First-principles data

## MgCdSi2P4 (No. 82), In_Cd
DD-RSH-CAM results
transition level above valence band (+1/0): 2.16 eV
transition level below conduction band (+1/0): 0.04 eV

## SmPS4 (No. 142), at 300 kelvin
DFT-r2SCAN results
lattice thermal conductivity within one 100 nm grain (a): 1.2 W/(m K)
lattice thermal conductivity within one 100 nm grain (b): 1.2 W/(m K)
lattice thermal conductivity within one 100 nm grain (c): 1.2 W/(m K)

## magnesium germanium arsenide (No. 122), +2.4% (100) biaxial strain, out-of-plane dimension fixed
DFT-HSE06 results
mean electron mass: 0.09 m_e

## ScCo/Si (111) Schottky junction
r2SCAN with HSE06 band edges results
remark: this method failed its lab check
electron barrier: 0.21 eV
hole barrier: 0.91 eV